Calculated properties

At the PBEsol+DMFT level, MoS3 (space group Imma) shows a Sommerfeld constant of 8.872 mJ/(mol K²).
At the r2SCAN, quasi-harmonic to first order, at constant pressure, with the electrons' part, if any level, coesite (SiO2) shows a C_p(300 K) from r2SCAN of 44.1 J/(mol K). In experiments on it, the heat capacity is 10.75 cal/(mol K) (coesite, 298 K).
At the PBEsol+DMFT level, TiWCN (space group I4_1md) shows a Sommerfeld constant of 4.504 mJ/(mol K²).
At the PBEsol+DMFT level, a (110) film of VFeGa (t ≈ 10 Å, outermost Ga atoms replaced with Al) shows a Sommerfeld constant of 11.781 mJ/(mol K²).
At the r2SCAN+rVV10 level, Cs3P2 (space group C2/c) shows an E_hull of 0.0 meV atom⁻¹, a cohesive energy of 2.41 eV per atom, an electronic DOS g(E_F) of 0.41 per eV per atom, an unenhanced Sommerfeld coefficient γ of 4.80 mJ/(mol K²) and a mass density of 4.10 g/cc.
According to r2SCAN+rVV10, TiF4 (space group P2_1/c) has a C_V at 50 K of 19.5 J/(mol K), a C_V at 100 K of 49.5 J/(mol K), a C_V at 200 K of 82.5 J/(mol K), a C_V at 298 K of 99.0 J/(mol K), a C_V at 600 K of 116.5 J/(mol K) and a C_V at 1000 K of 121.5 J/(mol K). Experimentally, TiF4 (Pnma) has a heat capacity of 114 J/(mol K).
According to r2SCAN meta-GGA, Ba4Bi3ScO12 (space group Im-3m) has an E_hull of 47 meV atom⁻¹, a cohesive energy of 4.94 eV per atom, an electronic DOS g(E_F) of 0.20 per eV per atom, an unenhanced Sommerfeld coefficient γ of 9.2 mJ/(mol K²), a mass density of 7.45 g/cc and a formation energy with SOC of -2.217 eV per atom.
At the PBEsol+DMFT level, W5MoN6 (space group P-62m) shows a Sommerfeld constant of 14.77 mJ/(mol K²).
According to PBEsol+DMFT, a (001) film of MnAl2Ge (roughly 8 angstroms thick, using the ordered phase's crystallographic axes) has a Sommerfeld constant of 9.760 mJ/(mol K²).
According to r2SCAN+rVV10, Ac4SiS3 (space group I4/mmm) has an E_hull of 0.0 meV atom⁻¹, a cohesive energy of 5.66 eV per atom, an electronic DOS g(E_F) of 0.37 per eV per atom, an unenhanced Sommerfeld coefficient γ of 6.88 mJ/(mol K²), a mass density of 7.21 g/cc and a formation energy with SOC of -1.975 eV per atom.
According to r2SCAN+rVV10, BaAu2GeSe2S2 (space group C2) has a C_V at 50 K of 86.4 J/(mol K), a C_V at 100 K of 135.2 J/(mol K), a C_V at 200 K of 175.2 J/(mol K), a C_V at 298 K of 187.2 J/(mol K), a C_V at 600 K of 196.0 J/(mol K) and a C_V at 1000 K of 198.4 J/(mol K).
At the r2SCAN meta-GGA level, Zr2Cu2SnSiAs2 (space group P-4m2) shows an E_hull of 111 meV atom⁻¹, a cohesive energy of 4.68 eV per atom, an electronic DOS g(E_F) of 0.14 per eV per atom, an unenhanced Sommerfeld coefficient γ of 2.56 mJ/(mol K²), a mass density of 7.29 g/cc and a formation energy with SOC of -0.580 eV per atom.